Calculations on Ca2Pt3O8 in R-3m with DFT (r2SCAN) yield a mass density of 7.67 g/cm³, a formation energy with respect to competing phases of -19 meV atom⁻¹ and an atomisation energy per atom of 4.92 eV per atom.

Calculations on Y2RuIrIn in Imm2, No. 44 with PBEsol+SOC yield a resistivity ρ at 300 K of 51.0 micro-ohm cm.

With r2SCAN+SOC, we obtain for hole transport in Ag2Al2TeS3 in C2, No. 5 a S at carrier concentration 1e+18 cm⁻³ and T = 300 K of 704 μV/K, a S at carrier concentration 1e+19 cm⁻³ and T = 300 K of 506 μV/K, a S at carrier concentration 1e+20 cm⁻³ and T = 300 K of 313 μV/K and a S at carrier concentration 1e+21 cm⁻³ and T = 300 K of 142 μV/K.

Calculations on Nb3BAs in Cmcm, No. 63 with DFT (r2SCAN) yield a Nb 4d PDOS per atom integrated over occupied states of 4.2, an EF-referenced center of mass of the occupied Nb 4d partial DOS of -2.93 eV, a B 2p PDOS per atom integrated over occupied states of 2.4, an EF-referenced center of mass of the occupied B 2p partial DOS of -3.30 eV, an As 4s PDOS per atom integrated over occupied states of 1.4 and an EF-referenced center of mass of the occupied As 4s partial DOS of -12.66 eV.

With HSE06+SOC, we obtain for SrInAsO in P6_3mc, No. 186 an intrinsic Seebeck coefficient at 900 K with DOS scattering of -878 μV/K.

With RS-DDH, we obtain for a neutral He interstitial in SrBPO5 in P3121 (24-atom cell) a calculated maximum gap around the Fermi energy of 9.723 eV and a calculated highest occupied to lowest unoccupied eigenvalue gap of 9.723 eV.

With r2SCAN with HSE06 band edges, we obtain for Zn on Ba's site in α-BaZn2As2 in Pnma a (2-/0) CTL above the VBM of 0.30 eV and a (2-/0) CTL below the CBM of 0.48 eV.

With DFT (r2SCAN), we obtain for Co7Cu in Fm-3m, No. 225 a mass density of 9.072 g/cm³, a mean distance to the closest neighbouring atom of 2.488 Å, an a-axis lattice constant of 7.038 Å and an average distance from the Co site to its 12 nearest neighbors of 2.488 Å.

With DFT (r2SCAN), we obtain for Ti4AlSn in C2/m, No. 12 an ε2^inter(0.5 eV) of 35, an ε2^inter(0.75 eV) of 32, an ε2^inter(1 eV) of 34, an ε2^inter(1.25 eV) of 32, an ε2^inter(1.5 eV) of 26 and an ε2^inter(2 eV) of 23.

Calculations on K(110) on PtSi(111) (MnP structure) with r2SCAN+rVV10 yield a work of separation of 1.33 J/m2, an effective work of adhesion min(W_sep, 2γ_metal) of 0.26 J/m2, a wetting angle of 0 ° and a metal–substrate distance of 2.14 Å.

With DFT (r2SCAN), we obtain for Zn2SiO4-III in Pnma a high-frequency dielectric constant ε∞ (r2SCAN) of 3.00.

Calculations on Li3Ca2NpS6 in C2/m, No. 12 with DFT (r2SCAN) yield a spacing between the uppermost valence band and the next one of like spin of 0.16 eV.

Calculations on Ca4GeN4 in P21/c with DFT (r2SCAN) yield a stiffness matrix element C44 of 40.9 GPa, a stiffness matrix element C55 of 63.4 GPa, a stiffness matrix element C66 of 58.7 GPa, a stiffness matrix element C15 of 5.4 GPa, a stiffness matrix element C25 of 8.4 GPa and a stiffness matrix element C35 of 6.1 GPa.

With r2SCAN with HSE06 band edges, we obtain for Mg on the Al site in BaAl2(P2O7)2 in P-1, No. 2 (under the most favorable growth conditions for the defect) (remark: further charges may be stable) a formation energy ΔEf with the Fermi level at the center of the bandgap of -0.30 eV.

With r2SCAN+rVV10 shifted to the HSE06 gap, we obtain for C7H3NO6U in P212121 a direct absorption onset at α = 1 μm⁻¹ of 4.75 eV, a calculated excess of the optical onset over the energy gap of 0.06 eV, a direct absorption onset at α = 10 μm⁻¹ of 5.23 eV, an absorption coefficient at 589 nm from direct transitions of 0.00 per μm and a theoretical maximum power conversion efficiency of a 0.5 μm thick solar cell from direct absorption of 0.0 %.

With DFT (r2SCAN), we obtain for Hf3Pt12Al in P4/mmm an ε′(633 nm) of 18 and an imaginary part of the dielectric function at 633 nm of 39.